Computed values

compound & space group & theory & result \\
\hline
Mg3Sn2 & R-3c & r²SCAN & bulk resistivity times mean free path along the axis where the product is largest 83.0 ×10⁻¹⁶ Ω m² \\
orthorhombic Al3Zn2Zr3 & Cmcm & r²SCAN & single-crystal elastic constant C11 178 GPa; single-crystal elastic constant C12 81.6 GPa; single-crystal elastic constant C13 85.5 GPa; single-crystal elastic constant C22 226 GPa; single-crystal elastic constant C23 42.1 GPa; single-crystal elastic constant C33 215 GPa \\